When BaW7O9 (#123) is calculated with r2SCAN meta-GGA, the volume of the conventional unit cell is 204.8 Å³ and the number of formula units Z is 1. When thorium dodecaboride (#225) is calculated with r2SCAN meta-GGA, the unit cell volume is 438.7 Å³ and the number of formula units Z is 4. When YCu4Zn2 (#139) is calculated with SevenNet-0 (machine-learned potential), the conventional cell volume is 210.8 Å³ and the number of atoms in the cell is 14. When hafnium diselenide (#166) is calculated with r²SCAN+D3(BJ), the volume of the conventional unit cell (hexagonal axes, Z = 3) is 231.2 Å³. We ran r2SCAN meta-GGA on PdSiGe2P2 (#1) and found that its unit cell volume (Z = 2) is 218.1 Å³ and its volume per atom is 18.18 Å³. When Ca3Zn2Ga (P-3m1) is calculated with GGA-PBEsol, the cell volume (12 atoms) is 282.7 Å³. We ran r2SCAN meta-GGA on Zr5Li (P4/mmm) and found that its volume of the conventional unit cell is 134.7 Å³, its number of formula units Z is 1 and its volume per atom is 22.45 Å³. When Chevrel-phase YMo6S8 is calculated with r2SCAN meta-GGA, the unit cell volume (hexagonal axes) is 819.0 Å³ and the number of atoms in the cell is 45. When Ba3Al2Ge2 (#71) is calculated with PET-MAD-S 1.6 (machine-learned potential), the cell volume (Z = 2) is 447.2 Å³. When Ba2Fe2OSe2H2 (#139) is calculated with GGA-PBEsol, the cell volume V is 323.4 Å³ and the number of atoms in the cell is 18. We ran DFT-LDA on A15 niobium-germanium and found that its unit cell volume (8 atoms) is 129.4 Å³ and its volume per atom is 16.18 Å³. When Sr2IrRhN2 (#47) is calculated with r2SCAN meta-GGA, the volume of the unit cell (6 atoms) is 110.8 Å³. When Li3Au5 (P3m1) is calculated with GGA-PBE (remark: doubtful), the unit cell volume is 136.8 Å³ and the number of atoms in the cell is 8. When tungsten disulfide (#6) is calculated with GGA-PBE, the unit cell volume is 402.5 Å³ and the number of atoms in the cell is 18. We ran r²SCAN+rVV10 on clinocervantite (antimony tetroxide) and found that its cell volume (24 atoms) is 303.8 Å³. We ran PET-MAD-S 1.6 (machine-learned potential) on MgCdHg2Se4 (#99) and found that its cell volume V is 185.1 Å³ and its number of formula units Z is 1. When SrSc2Se4 (#62) is calculated with r²SCAN+rVV10, the unit cell volume (Z = 4) is 685.2 Å³. When MnPdZn (#62) is calculated with r2SCAN meta-GGA, the unit cell volume is 173.2 Å³ and the number of atoms in the cell is 12. When NbNi (#51) is calculated with PET-OMat-S (machine-learned potential), the conventional cell volume (4 atoms) is 57.53 Å³. We ran r2SCAN meta-GGA on IrCuN4 (Cmmm) and found that its unit cell volume is 121.8 Å³ and its number of atoms in the cell is 12. We ran r2SCAN meta-GGA on TlAgO2 (#194) and found that its cell volume is 130.6 Å³ and its number of formula units Z is 2. When W4Si3Ge (#12) is calculated with GGA-PBEsol (remark: doubtful: it relaxed to a cell whose proportions differ from the given one's by over 8%), the cell volume is 235.9 Å³ and the number of formula units Z is 2. When ordered Sn0.9Si0.1 (#82) is calculated with GGA-PBEsol, the cell volume V is 662.7 Å³ and the number of atoms in the cell is 20. When Na3OI (#194) is calculated with r²SCAN+rVV10, the unit cell volume (30 atoms) is 624.9 Å³ and the volume per atom is 20.83 Å³.